We ran r2SCAN+rVV10 shifted to the HSE06 gap on BaS3 (P-421m) and found that its ordinary index n$_o$ at 589 nm (E ⊥ c) is 2.59 and its real part of the refractive index for E ∥ c at 589 nm is 2.41.

When BaIn(BF$_4$)F$_2$ (P1) is calculated with r2SCAN shifted to the HSE06 gap, the real part of the refractive index at 589 nm with the electric field 19° off the b axis is 1.64, the n (λ = 589 nm, E at 7° to a) is 1.66 and the index of refraction at 589 nm for light polarized 39° from the c-axis is 1.67.

When Li3P11 (Cm) is calculated with r2SCAN shifted to the HSE06 gap, the RI (λ = 589 nm, ⊥ ab plane) is 2.87, the a-axis refractive index at 589 nm is 3.04 and the n (E ∥ b, λ = 589 nm) is 3.16.

When Tl2DyBiSe4 (P2/m) is calculated with r2SCAN+rVV10 shifted to the HSE06 gap, the n (λ = 589 nm, E at 7° to a) is 3.95, the n (E ∥ b, λ = 589 nm) is 4.17 and the refractive index at 589 nm for light polarized nearly perpendicular to the ab plane is 4.19.

We ran r2SCAN+rVV10 shifted to the HSE06 gap on MgAsS3 (C2/m) and found that its RI (λ = 589 nm, ⊥ ab plane) is 2.31, its a-axis refractive index at 589 nm is 2.66 and its n (E ∥ b, λ = 589 nm) is 2.66.

When C$_6$H$_{16}$I$_2$N$_2$Pd (C2/c) is calculated with r2SCAN+rVV10 shifted to the HSE06 gap, the index of refraction at 589 nm for light polarized 31° from the c-axis is 1.78, the n (λ = 589 nm, E at 48° to a) is 2.04 and the n (E ∥ b, λ = 589 nm) is 2.14.

When Mg4SnSi (R-3m) is calculated with r2SCAN shifted to the HSE06 gap, the ordinary index n$_o$ at 589 nm (E ⊥ c) is 5.33 and the real part of the refractive index for E ∥ c at 589 nm is 5.15.

We ran r2SCAN shifted to the HSE06 gap on Tl3ThF7 (Cm) and found that its refractive index nearly perpendicular to (100) at a wavelength of 589 nm is 1.73, its n (E ∥ b, λ = 589 nm) is 1.77 and its index of refraction at 589 nm for light polarized 3° from the c-axis is 1.78.